| Compound | Symmetry | Theory | Result |
|---|---|---|---|
| orthorhombic FeZn2 | Cmcm, no. 63 | r2SCAN | unit cell volume (Z = 4) 156.6 Å³ |
| orthorhombic CN3Nb4 | Cmmm, no. 65 | PET-MAD-S 1.6 (machine-learned potential) | unit cell volume (Z = 2) 175.9 Å³ |
| monoclinic BRbS3 | P21/c, no. 14 | PBEsol | unit cell volume (Z = 4) 462.6 Å³ |
| monoclinic ThAs2 (thorium diarsenide) | P21/m, no. 11 | r2SCAN | unit cell volume (6 atoms) 147.2 Å³ |
| IrCo2Ni | Pmm2 | PBE | unit cell volume (4 atoms) 48.00 Å³ |
| tetragonal FeNiPt2 | P4/mmm, no. 123 | TM | unit cell volume (Z = 1) 53.01 Å³; volume per atom 13.25 Å³ |
| Sc6GaN7 | C2/m | PBEsol | unit cell volume (28 atoms) 305.8 Å³; volume per atom 10.92 Å³ |
| tetragonal HfNTa2 | P4/nmm, no. 129 | r2SCAN | unit cell volume 120.8 Å³; number of atoms in the cell 8 |
| TaCo4Cu | F-43m | EAM (force field) | unit cell volume 297.2 Å³; number of atoms in the cell 24 |
| Ca3Pd2As4 | C2/m | r2SCAN | unit cell volume 388.9 Å³; number of formula units Z 2 |
| cubic B4PSb3 | P-43m, no. 215 | PET-OMat-S+D3(BJ) (machine-learned potential) | unit cell volume 128.1 Å³; number of atoms in the cell 8 |
| orthorhombic B4ScV | Immm, no. 71 | r2SCAN | unit cell volume 105.2 Å³; number of formula units Z 2; volume per atom 8.770 Å³ |
| cubic AuCo3 | Pm-3m, no. 221 | PBEsol | unit cell volume (4 atoms) 48.30 Å³ |
| trigonal NbS2ScSe2 | P3m1, no. 156 | PBE+D3(BJ) | unit cell volume (6 atoms) 121.2 Å³; volume per atom 20.19 Å³ |
| orthorhombic InNaTe2 | Ibam, no. 72 | r2SCANh | unit cell volume 514.1 Å³; number of atoms in the cell 16 |
| tetragonal HfW2 | I4/mmm, no. 139 | r2SCAN | unit cell volume 105.0 Å³; number of atoms in the cell 6 |